Computed values

* Al2RuW [Cmcm, #63]: PBEsol+DMFT highest long-lived on-site d-electron moment in the paramagnetic (PM) phase 0.091 Bohr magnetons, largest instantaneous d-shell magnetic moment 1.466 Bohr magnetons, ratio of the quasiparticle effective mass to the band mass 1.063
* C10H8Cl2CuI2N2 [P-1, #2], uniaxial strain ε = +1% along [100]: PBEsol+DMFT highest long-lived on-site d-electron moment in the paramagnetic (PM) phase 0.709 Bohr magnetons, largest instantaneous d-shell magnetic moment 0.861 Bohr magnetons